α-Al2O3 [R-3c, rhombohedral], Zn–Ga complex (Zn_Al–Ga_Al) | PBE0 (remark: some electrons of Ga_Al–Zn_Al(-3) may be the host's own) | transition level ε(1-/3-) measured from the VBM: 8.24 eV
Tb3ONSe2 [C2/m] | HSE | electronic contribution to the dielectric constant: 5.81 | refractive index n: 2.41 | birefringence: 0.086 | reflectance in the transparent region below the gap: 0.171 | electronic polarizability volume: 21.6 Å³ per formula unit
Ta5Mn [Cmmm] | MS-PBEl (remark: doubtful: it includes the strain energy of another functional's geometry) | heat of formation: 0.0 eV per atom
La2AuP2O [C2/m] | HSE06 + SOC | σ/τ (no doping, third principal direction, T = 300 K): 0.020 ×10¹⁸ per Ω m s | σ/τ (no doping, third principal direction, T = 600 K): 0.35 ×10¹⁸ per Ω m s | σ/τ (no doping, third principal direction, T = 900 K): 1.1 ×10¹⁸ per Ω m s
HoAsO4 [I41/amd, tetragonal], interstitial O (O_i) | HSE (remark: 4f levels left out) | transition level ε(2+/1+) measured from the VBM: 0.43 eV | transition level ε(2+/1+) measured down from the CBM: 5.64 eV | transition level ε(1+/0) measured from the VBM: 1.38 eV | transition level ε(1+/0) measured down from the CBM: 4.69 eV | transition level ε(0/1-) measured from the VBM: 3.32 eV | transition level ε(0/1-) measured down from the CBM: 2.76 eV
Sr2PuCl8 [C2/m, monoclinic] | r2SCAN+rVV10 | electron effective mass at 11° from [101]: 49 m₀
La2RhGe [Amm2, orthorhombic] | HSE | softest optical mode frequency at q = 0 (negative if unstable): 53.35 1/cm
Cs4CuAgP2 [C2/m, monoclinic] | r2SCAN+rVV10 | electron density-of-states effective mass: 0.66 m₀ | electron effective density of states (Nc) at 300 K: 1.3e+19 cm⁻³ | energy separation to the next conduction band: 0.86 eV | m_h: 1.5 m₀ | DOS effective mass m*_DOS (holes): 1.5 m₀ | N_v at 300 K: 4.6e+19 cm⁻³
Cs2CeNp2Se6 [C2/m, monoclinic] | r2SCAN+rVV10 | electron density-of-states effective mass: 2.6 m₀ | electron effective density of states (Nc) at 300 K: 1.1e+20 cm⁻³ | energy offset of the next same-spin conduction band: 0.02 eV | separation between E_c↑ and E_c↓: 0.79 eV | m_h: 18 m₀ | DOS effective mass m*_DOS (holes): 14 m₀
La2Pd4AuAs3 [P-4m2] | r²SCAN | spectral reflectance R(λ) at 450 nm: 44 % | spectral reflectance R(λ) at 550 nm: 44 % | spectral reflectance R(λ) at 633 nm: 43 % | spectral reflectance R(λ) at 650 nm: 44 %
KNa2YCl6 [R-3, rhombohedral] | GGA-PBEsol | static dielectric constant: 6
Cs2NH5 [Cm, monoclinic] | PET-MAD-S 1.6+D3(BJ) (machine-learned potential) | softest optical mode frequency at q = 0 (negative if unstable): 41.41 1/cm
HfTiO4 [P1, triclinic] | r²SCAN | largest ω_LO among the polar modes: 810 1/cm
wolframite InNbO4 | evGW0@r2SCAN | calculated energy gap: 5.1 eV
V2MoAl [P42/mmc], -1.5% uniaxial strain along [110], other dimensions held | rSCAN | DOS near E_F (about ±0.2 eV): 1.313 states/eV per atom
TaNbNiP [P21/m, monoclinic] | r²SCAN | avg. Bader vol. (Ta): 14.2 Å^3 | avg. Bader vol. (Nb): 14.1 Å^3 | avg. Bader vol. (Ni): 13.2 Å^3 | avg. Bader vol. (P): 15.9 Å^3
Y2VO5 [P212121] | r2SCAN+U | Δa/a (%) per 1% ΔV/V: 0.18 | Δb/b (%) per 1% ΔV/V: 0.44 | Δc/c (%) per 1% ΔV/V: 0.38
AgBiO2 [P21/m, monoclinic] | r2SCAN+rVV10 | bulk modulus B: 46 GPa
Ca2MnIr3 [R-3m] | r²SCAN | V_zz at the Ca nucleus: -0.54 ×10²¹ V/m² | EFG asymmetry parameter η at the Ca site: 0.11 | magnitude of the Ca quadrupole coupling constant: 0.530 MHz | position of the highest-frequency peak in the calcium NQR spectrum: 0.113 MHz | V_zz at the Mn nucleus: -7.76 ×10²¹ V/m² | EFG asymmetry parameter η at the Mn site: 0.14
V2Pd4Au [C2/m, monoclinic], double counting: fixed, bands: r2scan, kelvin: 600 | r2SCAN+DMFT at 600 K with a fixed double counting | magnetic-ion share of the DMFT DOS at the gap edge where that share is smaller (0 if gapless or if a wide band sets the gap): 0.00 %
diamond-cubic Ge, O–Bi complex (O_i–Bi_Ge) | HSE (remark: the host may rearrange around Bi_Ge–O_i(-1)) | M_tot (q = -1): 0 Bohr magnetons
Cu3PdBr8 [C2/m, monoclinic] | r2SCAN+rVV10 | electron density-of-states effective mass: 12 m₀ | electron effective density of states (Nc) at 300 K: 1.1e+21 cm⁻³ | energy offset of the next same-spin conduction band: 0.13 eV | m_h: 3.1 m₀ | DOS effective mass m*_DOS (holes): 3.2 m₀ | N_v at 300 K: 1.4e+20 cm⁻³
Cu2CdGeTeS3 [Cm], F on S's site, site 2a at 0.88 0 0.73, in the growth that favours it most | r2SCAN with HSE06 band edges | defect formation energy at the valence band maximum (q = +1): 0.52 eV | defect formation energy at the valence band maximum (q = -1): 1.79 eV
Ag2CdSiS2Se2 [C2], +1.6% biaxial strain in the (001) plane | PBEsol+D3(BJ) | calculated minimum direct energy gap: 0.852 eV
Sr2Pt2Zn [C2/c, monoclinic] | r²SCAN | CIE L*: 74 | a* value: 0.00 | CIELAB yellow-blue coordinate b*: 5 | chroma C*: 5
MgV2Rh3Sb3 [Cc, monoclinic] | r²SCAN | electron effective mass: 1.30 m₀
TlCoFe2Br8 [P1, triclinic] | r2SCAN+U+rVV10 | convex hull distance ΔE_hull: 80 meV/atom | calculated density: 4.65 g/cc | DFT+SOC formation energy: -0.671 eV per atom
Nb6RhAu [Pm-3] | GGA-PBEsol | DOS near E_F (about ±0.4 eV): 1.010 states/eV per atom
Au2HgGeS4 [Pmn21] | GGA-PBEsol | heat of formation: -0.1 eV per atom
ScRuPtAl [Pmmm, orthorhombic] | r²SCAN | magnitude of the Ru quadrupole coupling constant: 61.0 MHz | position of the highest-frequency peak in the ruthenium NQR spectrum: 16.5 MHz | V_zz at the Al nucleus: -1.44 ×10²¹ V/m² | EFG asymmetry parameter η at the Al site: 0.48 | magnitude of the Al quadrupole coupling constant: 5.10 MHz | position of the highest-frequency peak in the aluminum NQR spectrum: 1.47 MHz
Ba2CuZn [R3m] | MS-PBEl | average volume per atom: 39 Å^3/atom
FeZr2S4 [Cm] | r²SCAN | net magnetic moment μ: 0.0 μB per atom